At the r²SCAN+D3(BJ) level, TiSnS2Se2 (Pm) shows a volume of the unit cell (Z = 1) of 137.8 Å³ and a volume per atom of 22.97 Å³.
At the DFT-PBEsol level, Pd5Al3 (Pbam) shows a volume of the unit cell of 225.8 Å³, a number of atoms in the cell of 16 and a volume per atom of 14.11 Å³.
According to DFT (r2SCAN), Ta3Co2SiC (Fd-3m) has a volume of the unit cell of 1432 Å³ and a number of atoms in the cell of 112.
According to SevenNet-0 (machine-learned potential), Ba3MgO (Pm-3m) has a volume of the unit cell of 179.9 Å³ and a number of formula units Z of 1.
At the r²SCAN+rVV10 level, Zr2RhCu (P21/m) shows a volume of the unit cell of 141.8 Å³, a number of atoms in the cell of 8 and a volume per atom of 17.73 Å³.
According to HSE06+D3(BJ), Zr4SSe6Te (P3m1) has a volume of the unit cell of 287.4 Å³, a number of formula units Z of 1 and a volume per atom of 23.95 Å³.
At the PET-OMat-S (machine-learned potential) level, La2NiInSb4 (P-4m2) shows a volume of the unit cell of 210.6 Å³ and a number of formula units Z of 1.
According to PBEsol+D3, anti-Ruddlesden-Popper Ba4Bi2O has a volume of the unit cell of 497.0 Å³ and a number of atoms in the cell of 14.